monoclinic Na2Ba6Si4O15 [P21/c, monoclinic] by r²SCAN → shear modulus 43.6 GPa, Young's modulus 111 GPa, Poisson ratio 0.28, density 4.93 g/cm³, hydrostatic bulk modulus 82.1 GPa, universal anisotropy index 0.06
zinc-blende ZnS, Zn_S, defect formation energy minimized over growth conditions by r²SCAN with HSE06 band edges → formation energy with Fermi level at valence band top (charge +2) -0.52 eV, formation energy with Fermi level at valence band top (charge +1) 1.23 eV, formation energy with Fermi level at valence band top (charge 0) 3.28 eV, formation energy with Fermi level at valence band top (charge -2) 9.78 eV